First-principles data

At the DFT-r2SCAN level, BaGe(BO3)2 (space group R-3) shows an elastic constant C11 of 288 GPa, an elastic constant C12 of 80.4 GPa, an elastic constant C13 of 88.0 GPa, an elastic constant C33 of 118 GPa, an elastic constant C44 of 36.0 GPa and an elastic constant C14 of 15.2 GPa.